Calculated properties

r²SCAN gives Ca2MgZn4Ga3 (space group P-4m2) a computed energy gap of 0.0 eV.
r²SCAN predicts that the (100) surface of Cu2CdGeTe2S2 (space group C2) has a surface energy σ of 0.3 J m⁻².
r²SCAN gives monoclinic Hf2RhIrAs2 (space group No. 6) a n(As 4s) per atom summed over filled states of 1.6, an occupied As 4s band center relative to the valence band maximum of -11.80 eV, a n(As 4p) per atom summed over filled states of 3.7 and an occupied As 4p band center relative to the valence band maximum of -3.93 eV.
r²SCAN gives monoclinic Hf5NbC6 (space group No. 12) a bulk modulus K of 258 GPa.
r²SCAN gives AlP (space group P42/mnm) (+1.5% uniaxial strain along [001]) a cell volume per atom of 22 Å³/atom.
r²SCAN gives CaHg3 (space group P63/mmc) a bulk modulus K of 44 GPa.
r2SCAN+rVV10 with HSE06 band edges predicts that a N dopant on a Te site (NTe) in rhombohedral Bi3SbTe6 (space group No. 166) (6c site (0, 0, 0.21)) has an acceptor level (0/-) above E_v of 0.00 eV and an acceptor level (0/-) below E_c of 0.71 eV.
r²SCAN predicts that Ti3Au2Al3 (space group Pmmm) has a DOS at the Fermi level of 0.39 per eV per atom.
r2SCAN+rVV10 predicts that LuMnInSe3 (space group Cmcm) has a Lu-site V_zz of 9.23 ×10²¹ V/m², a lutetium electric field gradient (EFG) asymmetry parameter of 0.20, a magnitude of e²qQ/h at the Lu site of 779 MHz, a highest Lu NQR frequency of 166 MHz, a Mn-site V_zz of -4.04 ×10²¹ V/m² and a manganese electric field gradient (EFG) asymmetry parameter of 0.04.
LDA (VWN) gives Au3Zn (space group P4/mmm) a density of states within about 0.2 eV of the Fermi energy of 0.287 states/eV per atom and an avg. Fermi velocity v_F of 10.94 10⁵ m/s.
r2SCAN+rVV10 with HSE06 band edges gives Imma MgB7(010) on P-4m2 InGaP2(100) [zincblende (110)] a hole barrier from MgB7 into InGaP2 of 0.76 eV and an electron barrier from InGaP2 into MgB7 of 1.13 eV.
r²SCAN gives tetragonal Ca5Pd4In (space group No. 123) a DOS at the Fermi level of 0.41 per eV per atom.
HISS predicts that cubic Au (space group No. 225) has a density of states within about 0.4 eV of the Fermi energy of 0.232 states/eV per atom.
vdW-DF3-opt2 predicts that tetragonal RuO4 (space group No. 121) (external pressure of 3 GPa) has a lowest q = 0 optical phonon frequency ν_opt (minus sign if imaginary) of 136.9 1/cm.
r²SCAN predicts that TiPdGe on CdTe(110) has an interfacial energy σ of 0.68 J m⁻².
HSE06 predicts that Sr2CuRhO6 (space group I4/m) has a computed E_g (one spin channel) of 3.28 eV.
HSE06 + spin-orbit coupling gives tetragonal ZnIn2Te4 (space group No. 111) an intrinsic σ/τ along the a axis at 600 K of 2.3e-05 ×10¹⁸ per Ω m s, an intrinsic σ/τ along the a axis at 900 K of 0.0028 ×10¹⁸ per Ω m s, an undoped conductivity σ along lattice vector c divided by scattering time τ at 600 K of 2.4e-05 ×10¹⁸ per Ω m s and an undoped conductivity σ along lattice vector c divided by scattering time τ at 900 K of 0.0029 ×10¹⁸ per Ω m s.
HSE06, corrected for spin-orbit coupling predicts that BaTe4O9 (space group C2/c) has a computed E_g^dir of 4.46 eV.
PBEsol gives rhombohedral InAl4P4Sb (space group No. 160) (under uniaxial strain of -3% in the [11-20] direction) a cell volume per atom of 23 Å³/atom.
r2SCAN + spin-orbit coupling predicts that monoclinic ZnSiAsP (space group No. 9) has an undoped thermopower S at 900 K with relaxation time inversely proportional to the DOS of -57 μV K⁻¹.
PET-OMAD-S (machine-learned potential) gives tetragonal BeHg4Se5 (space group No. 82) (biaxial ε_∥ = +1%, (001) plane) a lowest q = 0 optical phonon frequency ν_opt (minus sign if imaginary) of 24.42 1/cm.
r²SCAN predicts that CsCuThTe3 (space group Cmcm) (elements: metals) (remark: another defect is cheaper) has a lowest antisite pair formation energy of 2.12 eV.
HSE06 predicts that a C dopant on an As site (CAs) in tetragonal CuGa3As2Se2 (space group No. 115) has an acceptor level (0/-) above E_v of 0.05 eV and an acceptor level (0/-) below E_c of 0.92 eV.
r²SCAN gives PdCu3 in contact with InAlAs2 (001) an interfacial energy σ of 0.67 J m⁻².